Computed values

## TaBiBa2O6 (space group C2/m)
r²SCAN results
electrons per atom (filled shells, Ba 5p): 5.9
band centre from the valence band top (filled shells, Ba 5p): -11.91 eV
electrons per atom (filled shells, Bi 6s): 1.8
band centre from the valence band top (filled shells, Bi 6s): -8.44 eV
electrons per atom (filled shells, Bi 6p): 1.3
band centre from the valence band top (filled shells, Bi 6p): -4.78 eV

## TaAlCaO5 (space group C2/c), N-for-O substitution, 4e Wyckoff site, (x, y, z) = (0, 0.07, 0.25)
HSE results
remark: further charges may be stable
transition level above valence band (+3/+2): 1.59 eV
transition level below conduction band (+3/+2): 3.96 eV
transition level above valence band (+2/+1): 1.82 eV
transition level below conduction band (+2/+1): 3.73 eV
transition level above valence band (+1/0): 1.97 eV
transition level below conduction band (+1/0): 3.57 eV

## YNiB2 (space group Amm2), at 2 GPa
OFR2 results
density of states within about 0.2 eV of the Fermi level: 0.634 states/eV per atom
mean Fermi velocity: 2.676 10⁵ m/s

## Li3ScB2O6 (space group P21/c), electron transport
r2SCAN + spin-orbit coupling results
highest power factor over relaxation time (300 K): 9.7 ×10¹⁰ W/(m K² s)
highest power factor over relaxation time (600 K): 14 ×10¹⁰ W/(m K² s)
highest power factor over relaxation time (900 K): 14 ×10¹⁰ W/(m K² s)

## antimony sulfate (space group P21/c), O monovacancy, 4e Wyckoff site, (x, y, z) = (0.21, 0.06, 0.07)
r2SCAN with HSE06 band edges results
remark: further charges may be stable
transition level above valence band (+2/0): 1.87 eV
transition level below conduction band (+2/0): 3.71 eV

## AuPdLaCa (space group Amm2)
r²SCAN results
electrons per atom (filled shells, La 5d): 2.3
band centre from the Fermi level (filled shells, La 5d): -2.24 eV
electrons per atom (filled shells, La 4f): 0.2
band centre from the Fermi level (filled shells, La 4f): -2.28 eV
electrons per atom (filled shells, Pd 4d): 9.4
band centre from the Fermi level (filled shells, Pd 4d): -3.12 eV

## Zr2HfAs2 (space group P4/mbm)
r²SCAN results
quadrupole coupling size (Zr): 17.5 MHz
highest NQR line (Zr): 4.93 MHz
field gradient Vzz (As): 3.75 ×10²¹ V/m²
field gradient's asymmetry (As): 0.41
quadrupole coupling size (As): 28.2 MHz
highest NQR line (As): 14.5 MHz

## Eu3GdV4O16 (space group C222)
r²SCAN results
electron effective mass: 32.00 electron masses

## Pb2NaCsI6 (space group R3)
r2SCAN+rVV10 results
electrons per atom (filled shells, Cs 5p): 6.0
band centre from the valence band top (filled shells, Cs 5p): -7.65 eV
electrons per atom (filled shells, Pb 6s): 2.0
band centre from the valence band top (filled shells, Pb 6s): -7.12 eV
electrons per atom (filled shells, Pb 6p): 1.6
electrons per atom (filled shells, I 5p): 5.4

## RhAgO3 (space group Pmma)
r²SCAN results
shear modulus: 44.6 GPa
Young's modulus: 122 GPa
Poisson ratio: 0.37
density: 7.39 g/cm³
hydrostatic bulk modulus: 160 GPa
universal anisotropy index: 1.6

## Au9RhHo5 (space group I4mm)
r²SCAN results
remark: 4f moments left out
magnetic moment: 0.0 μB per atom

## Al2EuGe2 (space group P-3m1), (0001)-oriented surface, terminated by a half-occupied layer of Eu over Ge
r²SCAN results
work function: 2.1 eV